ZnAlSbSe (space group Pmn21); DFT-HSE06; magnetic moment per formula unit 0.00 μB